Computed values

Ta2Mn3Al (space group P4/mmm), -1.2% biaxial strain in the (110) plane
functional: LDA+SOC
density of states within about 0.2 eV of the Fermi energy: 1.053 states/eV per atom
highest spin moment of any atom: 0.677 μ_B
maximum absolute site-resolved orbital moment m_orb: 0.041 μ_B

BaGaIrO6 (space group P312, trigonal)
functional: hybrid DFT (HSE06)
magnitude of the largest Ir magnetic moment within atomic spheres: 0.71 μ_B
magnitude of the largest O magnetic moment within atomic spheres: 0.20 μ_B

Bi2Cl7Se2 (space group P4/n, tetragonal)
functional: r2SCAN+rVV10
crystallographic density Dx: 4.77 g/cm³

Ba2(BO3)Br (space group P-3m1)
functional: DFT (r2SCAN)
298 K rms displacement ⟨u_c²⟩^(1/2) of barium atoms: 0.102 Å
298 K rms displacement ⟨u_⊥c²⟩^(1/2) of barium atoms: 0.097 Å
298 K rms displacement ⟨u_c²⟩^(1/2) of boron atoms: 0.104 Å
298 K rms displacement ⟨u_⊥c²⟩^(1/2) of boron atoms: 0.086 Å
298 K rms displacement ⟨u_c²⟩^(1/2) of oxygen atoms: 0.131 Å
298 K rms displacement ⟨u_⊥c²⟩^(1/2) of oxygen atoms: 0.098 Å

Ru5Rh (space group C2/m), -2.4% biaxial strain in the (001) plane
functional: DFT (r2SCAN)
average volume per atom: 13.1 Å^3/atom

trimanganese silicide (Mn3Si) (space group Pm-3m, cubic), lattice parameters set to Mn3Ge values
functional: hybrid DFT (HSE06)
calculated bandgap: 0.00 eV
measured: unstrained Mn3Si (Fm-3m): band gap = 0 eV (metallic, no gap)

Ba10O20Ru4Ti (space group Fmm2, orthorhombic)
functional: DFT (r2SCAN)
elastic modulus c44: 42.6 GPa
elastic modulus c55: 75.9 GPa
elastic modulus c66: 42.6 GPa

amorphous Si3N4, interstitial Br
functional: hybrid DFT (HSE06)
remark: this method missed its lab check in oxides; a learned potential made the glass; only 3 of 6 sites gave a value
σ of the vertical level E − EV over sites, q = 0 → +1: 0.05 eV